Computed values

1. AlAs (aluminium arsenide), interstitial Cr (Crᵢ) diffusion, zinc-blende, charge state +1, unpaired electrons: 5: RPA+ on r²SCAN's orbitals three-dimensional diffusion barrier 0.75 eV
2. CsCu₅S₃ (Pmma, #51): r2SCAN compression modulus 41 GPa
3. GeRuSiO6 (P21): r2SCAN ρ 5.00 g/cc, energy relative to competing phases 67 meV atom⁻¹, Fermi-level density of states 0.09 per eV per atom
4. VTe₂ (vanadium(IV) telluride) (C2/m, #12): r²SCAN+rVV10 magnetic moment per atom 0.4 μB/atom
5. monoclinic Pd₇Se₂ (001) deposited on cubic SiGe (110): r²SCAN+rVV10 minimum interfacial distance 2.27 Å, interface dipole (ID) -0.0858 eV
6. NaSr₂LaTi₄O₁₂ (P4̄2m, #111): r2SCAN electron eff. mass (ab plane) 1.1 m0, m_e*[001] 0.53 m0
7. Ba₂BiCoO₆ (I4/mmm, #139), Ba 3d core electrons, reference: barium, in space group 229: r2SCAN core-electron binding energy (CEBE) measured from the VB top 778.38 eV, ΔBE -2.12 eV, ΔBE (initial-state contribution) -3.67 eV, core-hole screening contribution to the binding energy shift 1.55 eV
8. Sc₄MnGa₃ (R3̄m, #166): r2SCAN real part of the dielectric function at 633 nm 6.0, Im(ε) at 633 nm 20